{"compound": "NiPdSi", "space_group": "P-62m", "method": "PET-OMat-S (machine-learned potential)", "unit cell volume [Å³]": 114.6, "number of formula units Z": 3}
{"compound": "Cs2IrS2", "space_group": "Immm", "method": "r2SCAN+rVV10", "unit cell volume (10 atoms) [Å³]": 282.0}
{"compound": "cubic Hf3N4", "space_group": "I-43d", "method": "HSEsol", "unit cell volume [Å³]": 292.9, "number of atoms in the cell": 28}
{"compound": "rock-salt ZrC", "space_group": "Fm-3m", "method": "r²SCAN", "unit cell volume (Z = 4) [Å³]": 104.6, "volume per atom [Å³]": 13.07}
{"compound": "Cd2NF", "space_group": "R-3m", "method": "PET-MAD-S 1.6 (machine-learned potential)", "unit cell volume (hexagonal axes) [Å³]": 172.5, "number of atoms in the cell": 12}
{"compound": "TaGeSe2", "space_group": "P-6m2", "method": "r²SCAN", "unit cell volume (Z = 1) [Å³]": 88.70, "volume per atom [Å³]": 22.18}
{"compound": "Cu2Pt3Ti", "space_group": "P2/m", "method": "EAM (force field)", "remark": "doubtful: it relaxed to a cell whose proportions differ from the given one's by over 8%", "unit cell volume (Z = 1) [Å³]": 83.29}
{"compound": "L1₁-ordered CuPt", "method": "DFT-LDA", "unit cell volume (hexagonal axes) [Å³]": 78.30, "number of atoms in the cell": 6}
{"compound": "Al3Mn4B2", "space_group": "P4/mmm", "method": "GGA-PBE", "unit cell volume (18 atoms) [Å³]": 192.2, "volume per atom [Å³]": 10.68}
{"compound": "BeZr3B5", "space_group": "Cmcm", "method": "r²SCAN", "unit cell volume (36 atoms) [Å³]": 385.9}
{"compound": "Bi2Sb2SeTe5", "space_group": "P1", "method": "DFT-LDA", "unit cell volume [Å³]": 307.6, "number of formula units Z": 1}
{"compound": "Ti4Zr12MgBa15O48", "space_group": "Cm", "method": "r2SCANh", "unit cell volume (Z = 2) [Å³]": 2280}